Calculated properties

MgV₂Ru₃ (P3̄m1) by r2SCAN+rVV10 → unit-cell volume 80.94 Å³, number of formula units Z 1
CoFePdNi₅ (P4/mmm) by DFT-PBEsol → volume of the conventional unit cell 89.40 Å³, number of formula units Z 1, volume per atom 11.18 Å³
silicon phosphide (R3m) by PET-MAD-S 1.6+D3(BJ) (machine-learned potential) → conventional cell volume (hexagonal axes, Z = 6) 242.9 Å³, volume per atom 20.24 Å³
Ca₆Mg₂CuAg₃ (I4mm) by BEEF-vdW → volume of the unit cell (24 atoms) 668.3 Å³
HfGaGe (Cmcm) by DFT (r2SCAN) → volume of the unit cell 212.0 Å³, number of formula units Z 4
L12 ScPd₃ by SCAN → unit cell volume 62.38 Å³, number of atoms in the cell 4, volume per atom 15.59 Å³
Y₂Pt₄InGa (P3̄m1) by DFT (r2SCAN) → unit cell volume 155.7 Å³, number of formula units Z 1
TiNbO4 (I-4m2) by DFT-PBEsol → unit-cell volume 145.6 Å³, number of formula units Z 2
CrMnSeTe (P3m1) by DFT-PBEsol (remark: doubtful: the run may have ended in a false, metastable or unconverged electronic or spin state) → volume of the conventional unit cell 65.18 Å³, number of formula units Z 1
LaBi (Fm-3m) by PET-OMat-S (machine-learned potential) → cell volume V 295.7 Å³, number of atoms in the cell 8, volume per atom 36.97 Å³
CaY₂Co₂ (P6̄m2) by DFT (r2SCAN) → cell volume V 135.2 Å³, number of atoms in the cell 5, volume per atom 27.05 Å³
GeSbSe (Pnna) by r2SCAN+rVV10 → cell volume V 712.1 Å³, number of formula units Z 8
RbTbSe2 (R-3m) by PBE0 → volume of the unit cell (hexagonal axes, Z = 3) 370.3 Å³, volume per atom 30.86 Å³
GaAlNAs (P3m1) by DFT-PBE → cell volume V (Z = 1) 66.95 Å³
Co₃FeO₄ (I222) by r2SCAN+U → unit cell volume (16 atoms) 191.8 Å³, volume per atom 11.99 Å³
V₂CCl₂ (P3̄m1) by r2SCAN+rVV10 → unit cell volume (5 atoms) 72.75 Å³, volume per atom 14.55 Å³
PtNiCu6 (P4/mmm) by DFT (r2SCAN) → cell volume 94.69 Å³, number of atoms in the cell 8
Ca₃Ni₄Ge₄ (I4̄3m) by DFT (r2SCAN) → volume of the unit cell (Z = 2) 387.4 Å³
Ta₂Nb₂Fe (I4/mmm) by DFT (r2SCAN) → volume of the unit cell (10 atoms) 165.2 Å³, volume per atom 16.52 Å³
AlB2-type CrB2 (P6/mmm) by DFT (r2SCAN) → unit cell volume 23.52 Å³, number of atoms in the cell 3
A15 Ta₃Sn by SG4 → unit cell volume 146.2 Å³, number of formula units Z 2, volume per atom 18.27 Å³
Ca₂HgZnS₄ (R3m) by OFR2 → cell volume (hexagonal axes) 625.2 Å³, number of formula units Z 3, volume per atom 26.05 Å³
Hf₂BN (Cmcm) by DFT (r2SCAN) → volume of the unit cell 196.3 Å³, number of atoms in the cell 16
P₄O₆Se (P2₁/c) by r2SCAN+rVV10 → conventional cell volume 702.7 Å³, number of atoms in the cell 44, volume per atom 15.97 Å³